| compound | method | result |
|---|---|---|
| hexagonal NbSi2 (0001) grown on cubic Cs2TeCl6 (111) | r2SCAN+rVV10 | shortest distance across 2.39 Å; interface dipole -0.16 eV |
| hcp Er (10-11) grown on cubic CdF2 (111) | r2SCAN+rVV10 | shortest distance across 2.12 Å; interface dipole -1.34 eV |
| monoclinic MoO2 (10-1) grown on c-BN (110) | r2SCAN+rVV10 | shortest distance across 1.46 Å; interface dipole -0.13 eV |
| cubic YSb (100) grown on cubic SrS (100), fit 2 | r2SCAN+rVV10 | shortest distance across 2.83 Å; interface dipole 0.777 eV |
| Fm-3m Ca(110) on Pmc21 AlGaN2(100) [wurtzite (11-20)] | r2SCAN+rVV10 | shortest distance across 2.22 Å; interface dipole -1.48 eV |
| fcc Ag (110) grown on orthorhombic BiInO3 (100) | r2SCAN+rVV10 | shortest distance across 2.24 Å; interface dipole -0.282 eV |
| hexagonal WC (10-10) grown on cubic BAs (110) | r2SCAN+rVV10 | shortest distance across 1.60 Å; interface dipole 1.16 eV |
| F-43m SiC(100) on Pn-3m SiC2N4(100) | r2SCAN+rVV10 | shortest distance across 1.69 Å |
| body-centered tetragonal In (101) grown on tetragonal AlInP2 (100) [zincblende (110)] | r2SCAN+rVV10 | shortest distance across 2.56 Å; interface dipole -0.85 eV |
| Cmcm TiSi2(010) on P4mm PbTiO3(100) | r2SCAN+rVV10 | shortest distance across 1.98 Å; interface dipole -0.14 eV |
| cubic LaZn (111) grown on cubic SiC2N4 (111) | r2SCAN+rVV10 | shortest distance across 2.71 Å |
| tetragonal TiAlN2 (001) [rock salt (100)] grown on cubic ZnGa2O4 (100) | r2SCAN+rVV10 | shortest distance across 1.75 Å |
| Pm-3m ScAl3(110) on I-42d CuAlTe2(110) | r2SCAN+rVV10 | shortest distance across 2.42 Å; interface dipole -0.86 eV |
| CsCl-type TbZn (110) grown on hexagonal GaS (0001) | r2SCAN+rVV10 | shortest distance across 2.32 Å; interface dipole -0.96 eV |
| hexagonal Ti5Si3 (10-10) grown on HfO2 (010) [Pbca] | r2SCAN+rVV10 | shortest distance across 2.01 Å; interface dipole -0.362 eV |
| Ruddlesden-Popper Ba2ZrS4 (001) grown on trigonal SiO2 (01-11) | r2SCAN+rVV10 | shortest distance across 2.09 Å |
| cubic FeNi3 (111) grown on rhombohedral SnSb2Te4 (0001) | r2SCAN+rVV10 | shortest distance across 2.56 Å; interface dipole 0.76 eV |
| tetragonal ZrSiSe (001) grown on monoclinic MgGeO3 (110) | r2SCAN+rVV10 | shortest distance across 2.96 Å; interface dipole 0.09 eV |
| CaCu5-type ThIr5 (10-10) grown on tetragonal Bi2O2Se (112) | r2SCAN+rVV10 | shortest distance across 2.06 Å |
| P-6m2 WN(0001) on I-42d CuPN2(110) | r2SCAN+rVV10 | shortest distance across 1.98 Å; interface dipole 0.45 eV |
| I4/mcm Mo5Si3(110) on F-43m AlP(110) | r2SCAN+rVV10 | shortest distance across 2.28 Å; interface dipole -0.0323 eV |
| cubic V3Sb (110) grown on tetragonal BaTiO3 (110) | r2SCAN+rVV10 | shortest distance across 1.85 Å |
| rhombohedral Zr3O (0001) grown on trigonal MgCl2 (0001) | r2SCAN+rVV10 | shortest distance across 2.89 Å; interface dipole 0.409 eV |
| marcasite-type CuSe2 (001) grown on orthorhombic InVO4 (011) | r2SCAN+rVV10 | shortest distance across 1.97 Å; interface dipole -0.59 eV |
| hexagonal Be (0001) grown on orthorhombic SrGa2Te4 (010) | r2SCAN+rVV10 | shortest distance across 2.70 Å; interface dipole 1.86 eV |
| I4/mmm In(101) on I41/amd HfSiO4(100) | r2SCAN+rVV10 | shortest distance across 2.37 Å; interface dipole -0.200 eV |
| rhombohedral SrSn2As2 (0001) grown on hexagonal BN (0001) | r2SCAN+rVV10 | shortest distance across 3.68 Å; interface dipole 0.261 eV |
| hexagonal Ru7B3 (11-20) grown on orthorhombic InBr (110) | r2SCAN+rVV10 | shortest distance across 2.49 Å; interface dipole -0.16 eV |
| tetragonal TaP (001) grown on tetragonal Pd4S (001) | r2SCAN+rVV10 | shortest distance across 2.60 Å |
| Fm-3m ScS(100) on Fd-3m Bi2Sn2O7(110) | r2SCAN+rVV10 | shortest distance across 1.94 Å; interface dipole -1.26 eV |
| orthorhombic W2C (101) grown on hexagonal InN (0001)A | r2SCAN+rVV10 | shortest distance across 1.92 Å; interface dipole -0.10 eV |
| fcc Pt (111) grown on orthorhombic SrCaSn (100), fit 2 | r2SCAN+rVV10 | shortest distance across 2.62 Å; interface dipole 3.76 eV |